Within DFT-HSE06, KC3ON4H (P21/c) is found to have a calculated energy band gap of 3.45 eV. Within DFT-r2SCAN, Au8Si3 (Ibam) is found to have a calculated energy band gap of 0.00 eV.